Q: What does r2SCAN + SOC give for tetragonal Zn2SiTe4 in I-42m, No. 121?
A: The Seebeck coefficient S (undoped, DOS scattering, 900 K) is -418 μV/K.

Q: What does r2SCAN + SOC give for monoclinic GeAsSe in C2/m, No. 12 (remark: The undoped crystal's own electrons and holes change the coefficient by 10 μV/K or more up to 10¹⁸ per cm³ at 600 K and up to 10¹⁹ at 900 K, and the second set's often at heavier doping and lower temperature too. Those values, of which some even have their sign reversed, hang on the gap, and on giving electrons and holes the same relaxation time. r2SCAN usually makes a gap too narrow. HSE06 gives these bands a gap of 1.06 eV)?
A: The Seebeck coefficient S (undoped, DOS scattering, 600 K) is -53 μV/K and the Seebeck coefficient S (undoped, DOS scattering, 900 K) is -99 μV/K.

Q: What does r2SCAN + SOC give for monoclinic Cu2HgSnTe3Se in Cm, No. 8 (remark: The undoped crystal's own electrons and holes change the coefficient by 10 μV/K or more up to 10²⁰ per cm³ at 300 K, up to 10²⁰ at 600 K and up to 10²⁰ at 900 K, and the second set's often at heavier doping and lower temperature too. Those values, of which some even have their sign reversed, hang on the overlap, and on giving electrons and holes the same relaxation time. r2SCAN can close a real gap. HSE06 gives these bands a gap of 0.15 eV)?
A: The Seebeck coefficient S (undoped, DOS scattering, 300 K) is -68 μV/K, the Seebeck coefficient S (undoped, DOS scattering, 600 K) is -68 μV/K and the Seebeck coefficient S (undoped, DOS scattering, 900 K) is -62 μV/K.

Task: estimate the HSE06 + SOC result for stannite copper zinc silicon selenide.
Answer: Seebeck coefficient S (undoped, DOS scattering, 900 K) -836 μV/K

Q: What does r2SCAN + SOC give for tetragonal Pt5PbSi in P4/mmm, No. 123 (remark: The undoped crystal's own electrons and holes change the coefficient by 10 μV/K or more up to 10²¹ per cm³ at 300 K, up to 10²¹ at 600 K and up to 10²¹ at 900 K, and the second set's often at heavier doping and lower temperature too. Those values, of which some even have their sign reversed, hang on the overlap, and on giving electrons and holes the same relaxation time. HSE06 gives these bands no gap)?
A: The Seebeck coefficient S (undoped, DOS scattering, 300 K) is -2 μV/K, the Seebeck coefficient S (undoped, DOS scattering, 600 K) is -1 μV/K and the Seebeck coefficient S (undoped, DOS scattering, 900 K) is -7 μV/K.

Q: What does r2SCAN + SOC give for orthorhombic TiCoAs in Pnma, No. 62 (remark: The undoped crystal's own electrons and holes change the coefficient by 10 μV/K or more up to 10²¹ per cm³ at 300 K, up to 10²¹ at 600 K and up to 10²¹ at 900 K, and the second set's often at heavier doping and lower temperature too. Those values, of which some even have their sign reversed, hang on the overlap, and on giving electrons and holes the same relaxation time. r2SCAN can close a real gap. HSE06 gives these bands no gap)?
A: The Seebeck coefficient S (undoped, DOS scattering, 300 K) is -56 μV/K, the Seebeck coefficient S (undoped, DOS scattering, 600 K) is -50 μV/K and the Seebeck coefficient S (undoped, DOS scattering, 900 K) is -37 μV/K.

Q: What does r2SCAN + SOC give for SrPtSi in P213 (remark: The undoped crystal's own electrons and holes change the coefficient by 10 μV/K or more up to 10²¹ per cm³ at 300 K, up to 10²¹ at 600 K and up to 10²¹ at 900 K, and the second set's often at heavier doping and lower temperature too. Those values hang on the overlap, and on giving electrons and holes the same relaxation time. HSE06 gives these bands no gap)?
A: The Seebeck coefficient S (undoped, DOS scattering, 300 K) is -1 μV/K, the Seebeck coefficient S (undoped, DOS scattering, 600 K) is -1 μV/K and the Seebeck coefficient S (undoped, DOS scattering, 900 K) is 0 μV/K.

Q: What does HSE06 + SOC give for hexagonal Ba3AsN in P6_3/mmc, No. 194?
A: The Seebeck coefficient S (undoped, DOS scattering, 900 K) is 318 μV/K.

Q: What does r2SCAN + SOC give for SrAg2SiSe4 in I222 (remark: The undoped crystal's own electrons and holes change the coefficient by 10 μV/K or more up to 10¹⁸ per cm³ at 900 K, and the second set's often at heavier doping and lower temperature too. Those values hang on the gap, and on giving electrons and holes the same relaxation time. r2SCAN usually makes a gap too narrow. HSE06 gives these bands a gap of 0.97 eV)?
A: The Seebeck coefficient S (undoped, DOS scattering, 300 K) is -486 μV/K, the Seebeck coefficient S (undoped, DOS scattering, 600 K) is -260 μV/K and the Seebeck coefficient S (undoped, DOS scattering, 900 K) is -170 μV/K.

Task: estimate the HSE06 result for hexagonal DyCuSn in P6_3mc, No. 186.
Answer: Seebeck coefficient S (undoped, DOS scattering, 300 K) 8 μV/K, Seebeck coefficient S (undoped, DOS scattering, 600 K) 20 μV/K and Seebeck coefficient S (undoped, DOS scattering, 900 K) 29 μV/K

Q: What does HSE06 + SOC give for monoclinic ZrSe2S in P2_1/m, No. 11?
A: The Seebeck coefficient S (undoped, DOS scattering, 600 K) is -1042 μV/K and the Seebeck coefficient S (undoped, DOS scattering, 900 K) is -712 μV/K.

Q: What does HSE06 + SOC give for monoclinic Ca2HfZrN4 in P2/m, No. 10?
A: The Seebeck coefficient S (undoped, DOS scattering, 900 K) is -243 μV/K.

Q: What does r2SCAN + SOC give for trigonal Mo2Te3Se in P3m1, No. 156 (remark: The undoped crystal's own electrons and holes change the coefficient by 10 μV/K or more up to 10¹⁸ per cm³ at 600 K and up to 10¹⁹ at 900 K, and the second set's often at heavier doping and lower temperature too. Those values, of which some even have their sign reversed, hang on the gap, and on giving electrons and holes the same relaxation time. r2SCAN usually makes a gap too narrow. HSE06 gives these bands a gap of 0.95 eV)?
A: The Seebeck coefficient S (undoped, DOS scattering, 300 K) is -463 μV/K, the Seebeck coefficient S (undoped, DOS scattering, 600 K) is -135 μV/K and the Seebeck coefficient S (undoped, DOS scattering, 900 K) is -40 μV/K.

Q: What does HSE06 + SOC give for monoclinic Ba5Bi2O2 in C2/m, No. 12?
A: The Seebeck coefficient S (undoped, DOS scattering, 600 K) is -548 μV/K and the Seebeck coefficient S (undoped, DOS scattering, 900 K) is -446 μV/K.

Q: What does r2SCAN + SOC give for tetragonal CaSn4Te5 in I4/mmm, No. 139 (remark: The undoped crystal's own electrons and holes change the coefficient by 10 μV/K or more up to 10¹⁹ per cm³ at 600 K and up to 10¹⁹ at 900 K, and the second set's often at heavier doping and lower temperature too. Those values hang on the gap, and on giving electrons and holes the same relaxation time. r2SCAN usually makes a gap too narrow. HSE06 gives these bands a gap of 0.32 eV)?
A: The Seebeck coefficient S (undoped, DOS scattering, 300 K) is 208 μV/K, the Seebeck coefficient S (undoped, DOS scattering, 600 K) is 138 μV/K and the Seebeck coefficient S (undoped, DOS scattering, 900 K) is 102 μV/K.

Task: estimate the r2SCAN + SOC result for rhombohedral Ba3LaIrO6 in R-3c, No. 167 (remark: The holes are so heavy that they may hop rather than move in bands, which the calculation assumes).
Answer: Seebeck coefficient S (undoped, DOS scattering, 900 K) -1005 μV/K